1. Sc6Ni12Pt4Si7 (F-43m): DFT-r2SCAN density 8.24 g/cm³, energy above competing phases 29 meV/atom, cohesive energy 5.51 eV/atom, states at Fermi level 0.60 per eV per atom
2. Co4Ge3As (Pm): DFT-r2SCAN density 8.43 g/cm³, energy above competing phases 18 meV/atom, cohesive energy 4.30 eV/atom, states at Fermi level 0.13 per eV per atom
3. non-crystalline Fe-B-Nb (23 at.% B and 8 at.% Nb, balance Fe): DFT-r2SCAN (remark: a learned potential made the glass) density 7.444 g/cm³, mean coordination 12.08, mean bond length 2.486 Å, formation energy 0.001 eV/atom
4. Si (P4_2/mnm): DFT-HSE06 density 2.038 g/cm³, mean distance to the nearest neighbour 2.357 Å, lattice constant a 5.354 Å, lattice constant c 9.577 Å, shortest distance from Si to another atom 2.357 Å [measured: Si (cubic, Fd-3m): density 2.33 g/cm³ (298 K)]
5. amorphous Hf64Lu36 oxide: r2SCAN+rVV10 (remark: a learned potential made the glass) density 9.46 g/cm³
6. marcasite-type RuSb2 (Pnnm): DFT-r2SCAN density 8.87 g/cm³, energy above competing phases -139 meV/atom, cohesive energy 4.08 eV/atom [measured: density 9.063 g/cm³ (loellingite, 298 K)]
7. glassy SiYLaON (28.2 at.% Si, 5.7 at.% Y, 1.8 at.% La, 57.9 at.% O and 6.4 at.% N): a learned potential density 3.013 g/cm³, number density 70.773 atoms/nm³, mean coordination of the cations 4.482
8. Np3Te4 (I-43d): r2SCAN+rVV10 density 9.63 g/cm³, cohesive energy 4.89 eV/atom, states at Fermi level 0.56 per eV per atom
9. MgInSiN3 (Pna2_1): DFT-r2SCAN density 4.80 g/cm³, energy above competing phases 26 meV/atom, cohesive energy 4.78 eV/atom
10. RhCu2Al3 (P4/mmm): DFT-r2SCAN density 6.598 g/cm³, mean distance to the nearest neighbour 2.564 Å, lattice constant a 2.991 Å, lattice constant c 8.750 Å, mean distance from the Cu site to its 8 nearest neighbours 2.570 Å
11. Co2FeAl (P4/mmm): DFT-r2SCAN density 7.30 g/cm³, energy above competing phases 34 meV/atom, cohesive energy 4.79 eV/atom, states at Fermi level 0.22 per eV per atom
12. Hf2TcIn (P4/mmm): r2SCAN+rVV10 density 12.35 g/cm³, energy above competing phases -12 meV/atom, cohesive energy 6.13 eV/atom, states at Fermi level 0.22 per eV per atom
13. MoCu3 (P-1): DFT-r2SCAN density 9.42 g/cm³, energy above competing phases 36 meV/atom, cohesive energy 4.29 eV/atom, states at Fermi level 0.36 per eV per atom
14. amorphous Ge31As22S26Se21: r2SCAN+rVV10 (remark: a learned potential made the glass) density 4.04 g/cm³
15. Sn3Sb2Te6 (R-3m): r2SCAN+rVV10 density 6.31 g/cm³, cohesive energy 2.99 eV/atom, states at Fermi level 0.042 per eV per atom
16. Ti6RhAl2 (P-62m): DFT-r2SCAN density 4.92 g/cm³